Calculated properties

Crystal, Space group, Case, Method, Remark, Result
Pd8PtAl2, C2/m, -, r2SCAN meta-GGA, -, NN Pd–Al separation 2.53 Å; NN Pd–Pt separation 2.64 Å
VO2, C2/m, -, GGA-PBEsol, -, magnetization M 0.3 μB per atom
Nb2FePt9, P4/mmm, -, r2SCAN meta-GGA, -, zz component of the Nb electric-field-gradient tensor in its principal axis system -0.46 ×10²¹ V/m²; ηQ(Nb) 0.46; Nb quadrupolar coupling magnitude 3.56 MHz; maximum niobium nuclear quadrupole resonance (NQR) frequency 0.583 MHz; zz component of the Fe electric-field-gradient tensor in its principal axis system 12.1 ×10²¹ V/m²; ηQ(Fe) 0.05
BaFeCoP2, I-4m2, -, MACE-MPA-0 (machine-learned potential), -, elastic constant C44 49.96 GPa; VRH Poisson's ratio 0.280; polycrystalline longitudinal elastic wave velocity vl 5.277 km s⁻¹; shear sound speed (polycrystalline) 2.920 km s⁻¹; θD from elastic constants 369.0 K
Cu2CdSiSe4, Pmn21, -, r2SCAN meta-GGA, -, zz component of the Cu electric-field-gradient tensor in its principal axis system 1.39 ×10²¹ V/m²; ηQ(Cu) 0.85; Cu quadrupolar coupling magnitude 7.37 MHz; maximum copper nuclear quadrupole resonance (NQR) frequency 4.11 MHz; zz component of the Cd electric-field-gradient tensor in its principal axis system 2.35 ×10²¹ V/m²; ηQ(Cd) 0.26
glassy Si0.68B0.17Al0.09Ba0.06O1.294N0.344, -, -, r²SCAN+rVV10, a learned potential made the glass, harmonic heat capacity at 500 K 0.890 J g⁻¹ K⁻¹; harmonic heat capacity at 600 K 0.952 J g⁻¹ K⁻¹
CdO, Fm-3m, electrons, HSE06+SOC, -, Seebeck coefficient α for a doping density of 1e+18/cm³ at 300 K -266 uV/K; Seebeck coefficient α for a doping density of 1e+19/cm³ at 300 K -101 uV/K; Seebeck coefficient α for a doping density of 1e+20/cm³ at 300 K -26 uV/K
Cs2LiInP2, Ibam, -, r²SCAN+rVV10, -, NN In–P separation 2.62 Å; NN Li–P separation 2.74 Å; NN Cs–P separation 3.53 Å